First-principles data

formula	symmetry	method	result
Cu9Ge	No. 2	r²SCAN	volume of the conventional unit cell 235.4 Å³; number of atoms in the cell 20
TaNbC	No. 156	GGA-PBEsol	cell volume V 41.15 Å³; number of atoms in the cell 3; volume per atom 13.72 Å³
Li6TaNb4VCo6Al6	No. 1	CAM-B3LYP	cell volume (Z = 1) 308.8 Å³
InGa2AlO6	P1	MACE-MPA-0 (machine-learned potential)	volume of the unit cell 214.6 Å³; number of formula units Z 2; volume per atom 10.73 Å³
Co4AgFe	No. 25	GGA-PBEsol	cell volume 69.96 Å³; number of formula units Z 1; volume per atom 11.66 Å³
Hf12CoPt3	No. 202	BEEF-vdW	unit-cell volume (Z = 4) 1255 Å³
La3CoSi5	R32	revTPSS	volume of the conventional unit cell (hexagonal axes) 557.0 Å³; number of formula units Z 3
CaMn2P2	No. 139	r2SCAN+rVV10	cell volume V 179.6 Å³; number of formula units Z 2